Calculated properties

DFT (r2SCAN) predicts that Ti2TaN3 (titanium tantalum nitride) (I4/mmm) has a unit-cell volume (12 atoms) of 119.6 Å³.

DFT (r2SCAN) predicts that YRhPt4 (Cmmm) has a unit cell volume (Z = 2) of 212.6 Å³ and a volume per atom of 17.72 Å³.

PET-OMat-S (machine-learned potential) predicts that VIr2NbO8 (vanadium iridium niobium oxide) (Cmm2) has a unit-cell volume (Z = 2) of 270.0 Å³ and a volume per atom of 11.25 Å³.

DFT (r2SCAN) gives ZrTa2C (zirconium tantalum carbide) (C2/m) a volume of the unit cell of 130.1 Å³ and a number of formula units Z of 2.

DFT-PBE gives the Co-Au-Ag compound CoAu2Ag (Pmm2) a conventional cell volume (Z = 1) of 65.78 Å³.

DFT (r2SCAN) gives SmIr2Si2 (samarium iridium silicide) (I4/mmm) a cell volume (Z = 2) of 167.5 Å³ and a volume per atom of 16.75 Å³.

HSEsol gives Mg15BeTe8S8 (C2) a volume of the conventional unit cell of 1691 Å³ and a number of formula units Z of 2.

DFT-PBEsol predicts that the Hf-Zr-Ti-Mn compound HfZrTi6Mn4 (I4/mmm) has a cell volume V of 356.3 Å³ and a number of formula units Z of 2.

DFT (r2SCAN) predicts that delafossite AgInO2 has a cell volume V (hexagonal axes, 12 atoms) of 177.7 Å³.

PET-OMat-S (machine-learned potential) gives Ta3Nb2Ru3 (Cmmm) a volume of the unit cell of 263.9 Å³ and a number of formula units Z of 2.

DFT (r2SCAN) gives CsAgO (Cmcm) a conventional cell volume of 359.8 Å³ and a number of atoms in the cell of 12.

DFT (r2SCAN) gives HO2Sm (P2_1/m) a volume of the unit cell (Z = 2) of 95.83 Å³.

DFT (r2SCAN) predicts that Rb2AgF3 (C2/c) has a cell volume of 519.4 Å³ and a number of formula units Z of 4.

DFT (r2SCAN) predicts that Ag4GeSe2Te4Ti (Cm) has a volume of the conventional unit cell (Z = 2) of 701.9 Å³ and a volume per atom of 29.25 Å³.

DFT (r2SCAN) predicts that Ba2Au3Ge5 (barium gold germanide) (Ibam) has a conventional cell volume of 911.2 Å³, a number of atoms in the cell of 40 and a volume per atom of 22.78 Å³.

DFT-PBEsol predicts that ScPt3Ge (scandium platinum germanide) (P4mm) has a cell volume of 89.24 Å³ and a number of formula units Z of 1.

DFT (r2SCAN) gives CsNaLi3Cl5 (cesium sodium lithium chloride) (Pm) a cell volume V of 248.1 Å³ and a number of formula units Z of 1.

DFT (r2SCAN) gives RaI2 (radium iodide) (Fm-3m) a unit cell volume of 613.9 Å³ and a number of atoms in the cell of 12.

PET-OMAD-S (machine-learned potential) predicts that NbZr3O8 (niobium zirconium oxide) (P-4m2) has a unit cell volume (12 atoms) of 130.6 Å³.

DFT (r2SCAN) predicts that Li2Mo3S4 (lithium molybdenum sulfide) (P1) has a volume of the conventional unit cell of 296.6 Å³ and a number of formula units Z of 2.

EAM (force field) predicts that the Co-Cu-Ag-Al compound Co2Cu4AgAl (Pmm2) has a unit-cell volume of 104.8 Å³ and a number of formula units Z of 1.

DFT-PBEsol gives ordered Zn0.5Cd0.5Se (P-4m2) a conventional cell volume (8 atoms) of 200.4 Å³.

r2SCAN+rVV10 predicts that I2O5Sc2Sr3 (Cmmm) has a unit-cell volume (Z = 2) of 490.8 Å³.

r2SCAN+SOC gives the Ta-Pt compound Ta2Pt (P4/nmm) a cell volume V (6 atoms) of 102.8 Å³.

PET-MAD-S 1.6 (machine-learned potential) gives KIrS2 (potassium iridium sulfide) (P-3m1) a conventional cell volume (4 atoms) of 81.21 Å³.

EAM (force field) predicts that the Fe-Co-Pd compound Fe2CoPd (P4/mmm) has a cell volume V of 49.49 Å³ and a number of formula units Z of 1.

hybrid DFT (HSE06) predicts that BaSn2O5 (barium tin oxide) (Cmce) has a cell volume V (Z = 8) of 930.6 Å³.

DFT (r2SCAN) gives MgBeO2 (magnesium beryllium oxide) (P3_121) a unit-cell volume of 104.0 Å³ and a number of atoms in the cell of 12.

AM05 gives Heusler Co2GaMn a cell volume V (Z = 4) of 178.1 Å³.

r2SCAN+rVV10 gives the Ni-In-Sn compound Ni2InSn3 (P-4m2) a cell volume of 117.0 Å³ and a number of atoms in the cell of 6.

DFT (r2SCAN) gives As2EuO8Zr (C2/m) a unit-cell volume (24 atoms) of 356.4 Å³ and a volume per atom of 14.85 Å³.

DFT (r2SCAN) gives the Zr-Cu-Al compound Zr6Cu17Al7 (Fm-3m) a unit cell volume of 1721 Å³ and a number of atoms in the cell of 120.